Al2In2NP2As [Pm, #6] by MACE-MPA-0 (machine-learned potential) -> bulk modulus K 79 GPa
CGe3Si8 [P3m1, #156] by PET-OMAD-S (machine-learned potential) -> bulk modulus K 90 GPa